DFT results

Th3P4-type Th3Sb4, temperature: 600, bands: hse06, carriers: holes, doping: 19 by AMSET without the carriers' screening of phonons (r²SCAN's bands fitted to HSE06's, with spin-orbit coupling) → Seebeck coefficient calculated with AMSET at 600 K and a hole concentration of 10¹⁹ cm⁻³ 49 uV/K, peak thermoelectric power factor (PF) for holes calculated with AMSET at 600 K 81.0 μW/(cm K²), p-type PF_max (AMSET, best axis, 600 K) 81.0 μW/(cm K²), thermoelectric power factor (PF) anisotropy ratio, best/worst axis, with hole doping optimized for the best axis (AMSET, T = 600 K) 1.0, peak p-type ZT at 600 K with an assumed lattice thermal conductivity 0.91